1. TiPdZn (P6₃/mmc): DFT-r2SCAN log moment slope with log volume 2.73, hydrostatic bulk modulus 148 GPa
2. Ba₄RhTi₃O₁₂ (P3m1): DFT-r2SCAN elastic constant (C11) 246 GPa, elastic constant (C12) 87.8 GPa, elastic constant (C13) 68.1 GPa, elastic constant (C33) 258 GPa, elastic constant (C44) 59.1 GPa, elastic constant (C14) -3.1 GPa
3. body-centered tetragonal In (001) on HfO₂ (010) (Pbca): r²SCAN+rVV10 shortest distance across 2.25 Å, interface dipole -0.16 eV
4. MgIrF₆ (P312): DFT-r2SCAN mean spins with what they induce (Ir) 1 μB
5. K₃V₂MoO₈ (P-3m1): r²SCAN+U Curie Weiss temperature -92 K
6. AsP3 (Pm), at 600 K: r²SCAN+rVV10 lattice thermal conductivity 4.8 W/(m K), isotopically pure lattice thermal conductivity 4.8 W/(m K), lattice thermal conductivity in 100 nm grains 4.2 W/(m K), lattice thermal diffusivity 2.1 mm²/s, isochoric heat capacity 2.25 MJ/(m³ K), heat capacity weighted anharmonic linewidth percent of frequency 2.8
7. C₃H₄LiN₇O (P-1), calculated at 300 K: r²SCAN+rVV10 lattice thermal conductivity (b) 2.0 W/(m K), lattice thermal conductivity (c) 4.1 W/(m K)
8. CrZrSbO6 (P42nm): r²SCAN+U rms displacement along one axis at 298 K (Cr) 0.055 Å, rms displacement along one axis at 298 K (Zr) 0.062 Å, rms displacement along one axis at 298 K (Sb) 0.052 Å, rms displacement along one axis at 298 K (O) 0.073 Å
9. C14 YMg₂: DFT-r2SCAN mean on site force constant (Y) 48 N/m, mean on site force constant (Mg) 58 N/m
10. U₂PN₂(10-11) surface (P-3m1), t_film = 8.7 Å: DFT-PBEsol surface energy 2.10 J/m²
11. AgBS₂ (I-42d), calculated at 300 K: DFT-r2SCAN frequency below which heat is carried in 100 nm grains (50%) 63 cm-1, frequency below which heat is carried in 100 nm grains (90%) 329 cm-1
12. ferroelectric orthorhombic HfO₂ (100) on orthorhombic GeAsSe (001): r²SCAN+rVV10 work of separation 0.51 J/m², shortest distance across 2.93 Å, interface dipole 0.93 eV
13. TaMo₂S₅Se (P3m1): rVV10 volume 19.3 Å³ per atom
14. C₄H₁₂F₄O₂Se₂Sn₂ (P-1), at 2 GPa: HSE06+BSE binding energy of the lowest direct exciton 1.212 eV, energy of the lowest bright exciton 3.639 eV, refractive index at 589 nm with excitons 2.039
15. Cs₂MgH₄ (I4/mmm), positive charge carriers (holes): HSE06+SOC Seebeck coefficient at 300 K (doping 1e+18 per cm³) 657 μV/K, Seebeck coefficient at 300 K (doping 1e+19 per cm³) 459 μV/K, Seebeck coefficient at 300 K (doping 1e+20 per cm³) 266 μV/K, Seebeck coefficient at 300 K (doping 1e+21 per cm³) 102 μV/K
16. Na₃ScCl₆ (P2₁/c): DFT-HSE06 calculated band gap 5.62 eV